Calculated properties

sarcopside-type Ni3(PO4)2 (space group P21/c) / r2SCAN+U / net magnetic moment: 0.2 μB/atom
FeScIrO6 (space group P-31c) / r2SCAN+U / net magnetic moment: 0.2 μB/atom
Sr4CoPd3 (space group Amm2) / r²SCAN / net magnetic moment: 0.2 μB/atom
MnCu3Te4 (space group P-43m) / PBEsol+SOC / net magnetic moment: 0.3 μB/atom
MgNbTe2Cl (space group P3m1) / HSE06+D3 / net magnetic moment: 0.0 μB/atom
Fe5Co6Al (space group Immm) / r²SCAN / net magnetic moment: 2.1 μB/atom
CsLiNpO3 (space group Cmcm) / r2SCAN+U / net magnetic moment: 0.0 μB/atom
La3Fe2Al3 (space group C2/m) / r²SCAN / net magnetic moment: 0.5 μB/atom
Hf2Fe3Ir (space group R-3m) / r²SCAN / net magnetic moment: 1.1 μB/atom
MnNbO4 (space group I-4m2) / r2SCAN+U / net magnetic moment: 0.7 μB/atom
MgHf6N8 (space group Fm-3m) / r²SCAN / net magnetic moment: 0.0 μB/atom
YCu3O4 (space group Pm-3n) / r²SCAN / net magnetic moment: 0.0 μB/atom
Ba4AgTlI2 (space group P2/m) / r2SCAN+rVV10 / net magnetic moment: 0.1 μB/atom
Cs2PtO2 (space group I4/mmm) / r2SCAN+rVV10 / net magnetic moment: 0.0 μB/atom
Tl2CdNp3O12 (space group C2/m) / r2SCAN+U / net magnetic moment: 0.1 μB/atom
K2Ce2US6 (space group C2/m) / r2SCAN+rVV10 / net magnetic moment: 0.0 μB/atom
K4NaNi3F12 (space group Im-3m) / r2SCAN+U / net magnetic moment: 0.0 μB/atom
Ti2Cu (space group I4/mmm) / r²SCAN / net magnetic moment: 0.0 μB/atom
Ba2RuAlO6 (space group Fm-3m), +1.5% [110]/[001] shear strain / HSE06 (remark: not the ground state) / net magnetic moment: 0.3 μB/atom
Ra3Fe2O6 (space group I4/mmm) / r2SCAN+U / net magnetic moment: 0.0 μB/atom
CuSiO3 (space group Pmma), -3% uniaxial strain along [010] / LC-ωPBE (remark: not the ground state) / net magnetic moment: 0.2 μB/atom
RbK2TmV2O8 (space group P-3m1) / HSEsol (remark: 4f moments left out) / net magnetic moment: 0.0 μB/atom
AgPtAsS2 (space group Cmc21) / r2SCAN+rVV10 / net magnetic moment: 0.0 μB/atom
Ce2Rh3Sn5 (space group Cmc21) / r²SCAN / net magnetic moment: 0.0 μB/atom